DFT results

rSCAN predicts that Ba2Cu2PAs [P-6m2] has a unit-cell volume of 146.5 Å³ and a number of formula units Z of 1. r2SCAN gives Ba2Ge2Bi [P21/c] a volume of the unit cell of 1494 Å³, a number of atoms in the cell of 40 and a volume per atom of 37.35 Å³. r2SCAN gives ThPtAg [Cmcm] a unit cell volume of 273.5 Å³ and a number of formula units Z of 4. BEEF-vdW gives Y2Ni2O7 [Fd-3m] a unit-cell volume of 988.5 Å³ and a number of formula units Z of 8. r2SCAN predicts that LuRuSi [Pnma] has a cell volume (12 atoms) of 204.0 Å³ and a volume per atom of 17.00 Å³. MS1 gives wurtzite GaP [P63mc] a conventional cell volume (Z = 2) of 82.30 Å³. HSEsol predicts that CuAlSnS4 [P222] has a volume of the conventional unit cell (7 atoms) of 147.1 Å³. r2SCAN+rVV10 gives CrNb3Te6 [P6322] a unit-cell volume of 495.2 Å³ and a number of formula units Z of 2. SevenNet-l3i5 (machine-learned potential) predicts that BaIr2Sn2 [I4/mmm] has a cell volume V (Z = 2) of 249.6 Å³. r2SCAN predicts that BaCaZr2O6 [R32] has a unit-cell volume (hexagonal axes) of 420.9 Å³, a number of formula units Z of 3 and a volume per atom of 14.03 Å³. r2SCAN+rVV10 predicts that LuMoO4 [P2/c] has a volume of the conventional unit cell (Z = 2) of 138.6 Å³. CHGNet 0.3.0 (machine-learned potential) gives KBe4As3 [P4/mmm] a unit cell volume (8 atoms) of 137.8 Å³. r2SCAN predicts that Ba2BiTaO6 [P4/mmm] has a volume of the unit cell (Z = 1) of 158.5 Å³. r2SCAN+rVV10 gives Fr4CrPo4 [I-42m] a cell volume of 944.3 Å³, a number of atoms in the cell of 18 and a volume per atom of 52.46 Å³. r2SCAN gives LiTaMoO6 [Pbcn] a unit cell volume (Z = 4) of 399.2 Å³. r2SCAN predicts that Fe6SiB2 [Immm] has a volume of the conventional unit cell of 359.3 Å³ and a number of formula units Z of 4. r2SCAN predicts that CsCl-type MgAu has a unit-cell volume (2 atoms) of 34.86 Å³. r2SCAN gives Sc6Ge2SiS3 [C2/m] a cell volume V (Z = 2) of 465.4 Å³ and a volume per atom of 19.39 Å³. r2SCAN+U gives BiSc11W12O48 [P2/m] a unit cell volume (Z = 1) of 853.9 Å³ and a volume per atom of 11.86 Å³. r2SCAN predicts that CaCdSnP2 [R-3m] has a volume of the conventional unit cell (hexagonal axes) of 707.7 Å³ and a number of atoms in the cell of 30. optB86b-vdW predicts that ZrNbVN3 [P-3m1] has a cell volume of 125.3 Å³ and a number of formula units Z of 2. PET-OMat-S (machine-learned potential) predicts that Pd2PtFe5 [Cmmm] has a unit cell volume of 214.5 Å³ and a number of atoms in the cell of 16. HSE06 predicts that Y6Al2CrN3 [C2/m] (remark: not the ground state) has a conventional cell volume of 484.8 Å³, a number of formula units Z of 2 and a volume per atom of 20.20 Å³. LDA predicts that HgZn2PBi [P4mm] has a unit cell volume of 115.7 Å³ and a number of formula units Z of 1.